First-principles data

crystal & symmetry & method & result \\
\hline
Sn3Ge5 & Amm2 & DFT (PBEsol) & unit-cell volume 435.4 Å³; number of formula units Z 2 \\
CeY2S5 & Cmcm & r2SCAN+rVV10 & unit-cell volume (Z = 4) 915.2 Å³ \\
Sc2SiSe5 & Imm2, orthorhombic & r2SCAN+rVV10 & unit-cell volume (Z = 2) 384.6 Å³; volume per atom 24.04 Å³ \\
LiCuZn2 intermetallic & Immm, orthorhombic & HSE06 hybrid DFT & unit-cell volume 106.8 Å³; number of atoms in the cell 8 \\
Fe2GaO5B & Pbam, orthorhombic & r2SCAN+U & unit-cell volume 355.0 Å³; number of atoms in the cell 36; volume per atom 9.860 Å³ \\
calcium nickel oxide CaNi2O4 & I41/a, tetragonal & r2SCAN+U & unit-cell volume (Z = 4) 317.5 Å³ \\
Pt4CuZn3 intermetallic & I4/mmm, tetragonal & r2SCAN meta-GGA & unit-cell volume 224.2 Å³; number of atoms in the cell 16 \\
potassium zirconium tungsten oxide K2ZrWO6 & P4/mmm, tetragonal & DFT (PBE) & unit-cell volume (Z = 1) 136.2 Å³; volume per atom 13.62 Å³ \\
CoAuCu3In intermetallic & P3m1, trigonal & r2SCAN meta-GGA & unit-cell volume 84.88 Å³; number of atoms in the cell 6 \\
Ta5Mo intermetallic & P-3m1, trigonal & SevenNet-0 (machine-learned potential) & unit-cell volume 106.7 Å³; number of atoms in the cell 6 \\
Er2SbI2 & P-3m1 & r2SCAN+D4 & unit-cell volume (5 atoms) 169.3 Å³ \\
Hg2Be3S3Te2 & I-4m2, tetragonal & HSE06 hybrid DFT & unit-cell volume 433.4 Å³; number of formula units Z 2; volume per atom 21.67 Å³ \\
TaNiIr2 intermetallic & I-4m2, tetragonal & rev-vdW-DF2 & unit-cell volume (Z = 2) 114.0 Å³; volume per atom 14.25 Å³ \\
Ce2AsO2 & I4/mmm, tetragonal & SevenNet-0 (machine-learned potential) & unit-cell volume 188.4 Å³; number of atoms in the cell 10 \\
AlGaBP3 & Imm2, orthorhombic & r2SCAN meta-GGA & unit-cell volume (12 atoms) 207.1 Å³ \\
magnesium lead sulfide Mg2PbS3 & P-3m1, trigonal & r2SCAN meta-GGA & unit-cell volume 123.0 Å³; number of formula units Z 1 \\